Calculated properties

- TiAgAu (I4mm): WC net moment 0.43 μB/formula unit
- Sr3Ti2MnO9 (P63/mmc, hexagonal): DFT-r2SCAN (remark: another spin order may be lower) net moment 3.0 μB/formula unit
- KMnZr2F11 (P-1, triclinic): PBE+U (remark: another spin order may be lower) net moment 5.00 μB/formula unit
- Li3ScNi2 (P3m1, trigonal): DFT-r2SCAN net moment 0.00 μB/formula unit